Compound & Symmetry & Case & Method & Remark & Highest-frequency Γ mode without LO–TO splitting [cm-1] \\
\hline
Sr3AsBr3 & Pm-3m & - & PET-MAD-S 1.6 (machine-learned potential) & without LO-TO splitting & 151 \\
Rb$_{2}$Pt$_{3}$S$_{4}$ & Fmmm, No. 69 & - & r²SCAN+rVV10 & without LO-TO splitting & 393 \\
Mg$_{3}$Se$_{2}$Te & Imm2, No. 44 & - & DFT (PBEsol) & without LO-TO splitting & 289 \\
LaCuSb & I41md & - & DFT (PBEsol) & without LO-TO splitting & 224 \\
HfCu2 & P6/mmm & +2.25% biaxial strain in the (0001) plane, other dimensions held & DFT (PBEsol) & without LO-TO splitting & 217 \\
magnesium fluorozirconate (MgZrF$_{6}$) & R$\bar{3}$, No. 148 & - & DFT (r2SCAN) & without LO-TO splitting & 655 \\
inverse Heusler Mn$_{2}$CoSi & F$\bar{4}$3m, No. 216 & - & DFT (r2SCAN) & doubtful; without LO-TO splitting & 322 \\
Pd$_{4}$Zn$_{2}$InSn & P4/mmm, No. 123 & - & DFT (PBEsol) & without LO-TO splitting & 191 \\